Task: estimate the r2SCAN result for monoclinic Cs2BaPbCl6 [P21/c, No. 14].
Answer: electronic permittivity by r2SCAN 2.83